Simulation summary

1. Cu6CoF12 (space group P-1, triclinic): r2SCAN+U logarithmic derivative of the magnetic moment with respect to volume 0.06, bulk modulus B 75.3 GPa
2. amorphous Ge36As27P7Te30: r2SCAN+rVV10 (remark: a learned potential made the glass) dens. 5.16 g/cc
3. Cu2UBr6 (space group C2/c): r2SCAN+rVV10 magnetic moment 0.00 Bohr magnetons per atom
4. FePd2Au3 (space group P-1, triclinic): r²SCAN modulus of rigidity (G) 39.2 GPa, Young's modulus E 109 GPa, negative ratio of transverse to axial strain 0.39, mass per unit volume 15 g/cc, bulk modulus B 163 GPa, universal elastic anisotropy index 1.3
5. Ca6Mg2N (space group Fm-3m, cubic): r²SCAN absorptive part of the interband relative permittivity at 0.5 eV 31, absorptive part of the interband relative permittivity at 0.75 eV 9.7, absorptive part of the interband relative permittivity at 1 eV 8.9, absorptive part of the interband relative permittivity at 1.25 eV 19, absorptive part of the interband relative permittivity at 1.5 eV 18, absorptive part of the interband relative permittivity at 2 eV 7.0
6. HgInF5 (space group Cmcm, orthorhombic): PET-MAD-S 1.6 (machine-learned potential) ω_max(Γ) of the simulation cell 531.0 cm^-1
7. ZnY3N (space group Pm-3m, cubic): HSE Voigt-Reuss-Hill Poisson ratio ν_VRH 0.192, speed of sound (longitudinal, polycrystalline) 5.737 km s⁻¹, S-wave velocity of the polycrystalline material 3.542 km s⁻¹, Debye temperature (elastic) 416.7 K
8. CaGeN (space group P4/nmm, tetragonal), uniaxial strain ∥ [001]: +1%: HSE average DOS within approximately ±0.2 eV of the Fermi level 0.146 states/eV per atom, strain energy E_s 1.273 meV per atom, σ (uniaxial, tension positive) 2.558 GPa